DFT results

[DFT-r2SCAN] a-Ga0.08Si0.23Te0.69 (remark: a learned potential made the glass): static k value = 14.250
[DFT-r2SCAN] amorphous Ti81Nb19 oxide (remark: a learned potential made the glass): static k value = 29.0
[DFT-r2SCAN] a-Ge0.9Ba0.1O1.9 (remark: a learned potential made the glass): static k value = 7.04
[DFT-r2SCAN] a-In0.09Ge0.47Te0.14S0.3 (remark: a learned potential made the glass): static k value = 26.216
[DFT-r2SCAN] a-Al0.54La0.46O1.5 (remark: a learned potential made the glass): static k value = 16.118
[DFT-r2SCAN] a-HfYSiOxNy (Hf:Y:Si = 75:20:5, O:N = 65:35) (remark: a learned potential made the glass): static k value = 23.047
[DFT-r2SCAN] a-Ge0.52Si0.3Hf0.18O2 (remark: a learned potential made the glass): static k value = 5.72
[DFT-r2SCAN] amorphous Si88Mg12 oxynitride with 59% N (remark: a learned potential made the glass): static k value = 7.522
[DFT-r2SCAN] a-Ta0.44Zr0.37Hf0.19O2.22 (remark: a learned potential made the glass): static k value = 18.3
[DFT-r2SCAN] amorphous In69Ga23Ge8 oxide (remark: a learned potential made the glass): static k value = 14.1
[DFT-r2SCAN] a-Ge0.08Si0.26As0.22Se0.44 (remark: a learned potential made the glass): static k value = 8.003
[DFT-r2SCAN] a-Si0.87K0.13O1.805 (remark: a learned potential made the glass): static k value = 4.552